Crystal & Symmetry & Theory & Result \\
\hline
In$_{2}$La$_{5}$Ru$_{3}$ & I2$_{1}$3 & DFT-r2SCAN & volume of the conventional unit cell 1040 Å³; number of atoms in the cell 40; volume per atom 25.99 Å³ \\
S$_{6}$VY & Pm & rev-vdW-DF2 & volume of the conventional unit cell (Z = 1) 159.2 Å³ \\
Cr$_{2}$F$_{12}$Mg$_{3}$ & P2$_{1}$2$_{1}$2 & DFT-r2SCAN & volume of the conventional unit cell (Z = 2) 381.1 Å³ \\
AgAsGa$_{2}$Se$_{2}$ & I$\bar{4}$m2 & r2SCAN+rVV10 & volume of the conventional unit cell 286.4 Å³; number of atoms in the cell 12 \\
Br$_{2}$C$_{2}$O$_{4}$Pb$_{2}$ & C2/m & r2SCAN+rVV10 & volume of the conventional unit cell 346.0 Å³; number of atoms in the cell 20; volume per atom 17.30 Å³ \\
AsCaP$_{2}$ & C2/m & optB88-vdW & volume of the conventional unit cell (Z = 4) 345.4 Å³ \\
cubic Laves phase LaNi$_{2}$ & - & DFT-r2SCAN & volume of the conventional unit cell 390.7 Å³; number of atoms in the cell 24 \\
AgAu$_{10}$Zn & C2/m & r2SCAN+D3(BJ) & volume of the conventional unit cell (Z = 2) 405.7 Å³ \\
Pt$_{3}$SeTe$_{5}$ & R3 & HSE06+D3(BJ) & volume of the conventional unit cell (hexagonal axes, 27 atoms) 605.1 Å³; volume per atom 22.41 Å³ \\
C$_{22}$H$_{12}$Se$_{4}$ & P$\bar{1}$ & r2SCAN+rVV10 & volume of the conventional unit cell (76 atoms) 864.1 Å³ \\
Cu$_{2}$LaZn$_{4}$ & I4/mmm & DFT-r2SCAN & volume of the conventional unit cell (14 atoms) 225.8 Å³ \\
AsAuO$_{2}$ & R$\bar{3}$m & PET-OMat-S (machine-learned potential) & volume of the conventional unit cell (hexagonal axes) 178.6 Å³; number of formula units Z 3 \\
Ge$_{2}$Pb$_{3}$Si$_{2}$Sn & Fmm2 & DFT (LDA) & volume of the conventional unit cell (Z = 4) 917.8 Å³ \\
LuMg$_{2}$ & P6$_{3}$/mmc & WC & volume of the conventional unit cell (Z = 2) 147.3 Å³ \\
BiSbTe$_{3}$ & Cm & PET-OMAD-S+D3(BJ) (machine-learned potential) & volume of the conventional unit cell 621.2 Å³; number of formula units Z 4 \\
TiNbN2 & P4/mmm & DFT-PBE & volume of the conventional unit cell 40.95 Å³; number of formula units Z 1; volume per atom 10.24 Å³ \\